First-principles data

| formula | symmetry | functional | result |
|---|---|---|---|
| tetragonal WRuIr<sub>2</sub>Pt | P4/nmm, No. 129 | DFT-r2SCAN | volume of the unit cell (Z = 2) 146.0 Å³ |
| Sr6YCr(BO3)6 | R-3 | r²SCAN+U | volume of the unit cell (hexagonal axes) 1177 Å³; number of formula units Z 3; volume per atom 12.26 Å³ |
| C8H13NO2 | P21 | r²SCAN+rVV10 | volume of the unit cell 395.0 Å³; number of atoms in the cell 48 |
| ilmenite LiNbO<sub>3</sub> | - | DFT-PBEsol | volume of the unit cell (hexagonal axes, 30 atoms) 330.6 Å³; volume per atom 11.02 Å³ |
| monoclinic Mg<sub>3</sub>Cr<sub>2</sub>O<sub>9</sub> | P2<sub>1</sub>/m, No. 11 | DFT-r2SCAN | volume of the unit cell (Z = 2) 385.8 Å³ |
| TaNiRhGa | I-4m2 | DFT-r2SCAN | volume of the unit cell 112.0 Å³; number of formula units Z 2 |
| orthorhombic K<sub>2</sub>NiO<sub>3</sub> | Cmcm, No. 63 | r²SCAN+rVV10 | volume of the unit cell 347.3 Å³; number of atoms in the cell 24 |
| cubic ZrAu<sub>2</sub>Ga | Fm-3m, No. 225 | HISS+SOC | volume of the unit cell 285.7 Å³; number of formula units Z 4; volume per atom 17.86 Å³ |